DFT results

| Compound | Space group | Method | Transition temperature Tc calculated with μ* set to 0.10 [K] | Transition temperature Tc calculated with μ* set to 0.16 [K] |
|---|---|---|---|---|
| CN2Zr3 | P-3m1 | r²SCAN | 11 | 5.3 |
| AlC3V4 MAX phase | - | r²SCAN | 0.00 | 0.00 |
| N8Sc3Zr5 | R-3m | r²SCAN | 9.2 | 4.0 |
| IrMg3 | P6_3cm | PBEsol with spin–orbit coupling | 0.00 | 0.00 |
| CaZn2 | P6_3/mmc | r²SCAN | 0.75 | 0.12 |
| cuprostibite (dicopper antimonide) | - | r²SCAN | 0.00 | 0.00 |
| orthorhombic cupric sulfide | Cmcm | r²SCAN | 0.13 | 0.00 |
| AlHfIr2 | I4/mmm | r²SCAN | 0.00 | 0.00 |
| L12 LaPb3 | Pm-3m | PBEsol with spin–orbit coupling | 4.3 | 2.6 |
| AgLaNi | Cmcm | r²SCAN | 1.5 | 0.48 |
| AgCa2Si3 | Fmmm | r²SCAN | 0.00 | 0.00 |
| GeSc4Te3 | Cmmm | r²SCAN | 0.00 | 0.00 |